DFT results

With perturbation theory for the dielectric response (r2SCAN), we obtain for Cd4ZnBe3S8 (C2, monoclinic) a high-frequency dielectric constant ε∞ used in the polaron model of 5.40.